Simulation summary

Calculations on Li on Mg's site in Mg2Cd3Se5 (space group I-4m2) with r2SCAN+rVV10 with HSE06 band edges (remark: further charges may be stable) yield a FWHM at 300 K of the luminescence from electron capture by a centre of charge 0 of 0.42 eV. Calculations on amorphous Ti0.4Ta0.35Y0.25O2.05 with r2SCAN+rVV10 (remark: a learned potential made the glass) yield a density of 5.879 g/cm3, a tensile modulus of 108.888 GPa, a mean cation coordination number of 5.965, an average nearest-neighbor bond length of 2.066 Å and an energy of formation of -3.348 eV per atom. With r2SCAN, we obtain for GaRu5Mo2B2 (space group P4/mbm) a 4d-projected local density of states at the Fermi level per eV per molybdenum atom of 0.65, a 4d-projected local density of states at the Fermi level per eV per ruthenium atom of 0.26, a 4s-projected local density of states at the Fermi level per eV per gallium atom of 0.011, a 4p-projected local density of states at the Fermi level per eV per gallium atom of 0.056 and a 2p-projected local density of states at the Fermi level per eV per boron atom of 0.044. With PBEsol, we obtain for Al8CoFeHf2 (space group I4/mmm) an enthalpy of formation of -0.32 eV per atom. Calculations on amorphous Co-Fe-Hf (40 at.% Fe and 20 at.% Hf, balance Co) with r2SCAN (remark: a learned potential made the glass; some cells are partly ordered) yield a specific heat capacity in the harmonic approximation at 500 K of 0.298 J g⁻¹ K⁻¹ and a specific heat capacity in the harmonic approximation at 600 K of 0.300 J g⁻¹ K⁻¹. With r2SCAN+rVV10, we obtain for amorphous Ti58Nb19Al14La9 oxide (remark: a learned potential made the glass; this method failed its lab check; its conductivities tend to be low) a harmonic (Allen-Feldman) thermal conductivity at 600 K of 1.27 W/m-K. With HSE06, we obtain for the complex formed by a native N interstitial and an As-on-N substitution in GaN (remark: As_N–N_i(-1) is lower with its parts further apart) a pair binding energy (positive = bound) for Fermi energy at the conduction band edge of -0.43 eV. Calculations on InAgCa (space group Pnma) with r2SCAN yield a reflectance (λ = 450 nm) of 64 %, a reflectance (λ = 550 nm) of 66 %, a reflectance (λ = 633 nm) of 64 % and a reflectance (λ = 650 nm) of 63 %. Calculations on Pt6RhMg (space group P4/mmm) with r2SCAN yield a Js of 0.22 T and a spin polarization ratio at the Fermi level of -16 %. With an optimally tuned hybrid with spin-orbit coupling, we obtain for BaAuO2 (space group C2/m) a calculated energy gap of 3.02 eV. Calculations on the Mössbauer hyperfine parameters of 189Os in OsHg2Cl8 (space group C2/m) with r2SCAN+rVV10 yield an isomer shift δ at the Os site referred to the iridium-189 source of 0.84 mm/s. With r2SCAN, we obtain for Rh2PdSn2 (space group P4/mbm) a real part of the dielectric constant at a wavelength of 633 nm of 0.29 and an absorptive part ε2 of the complex permittivity for 633 nm light of 13.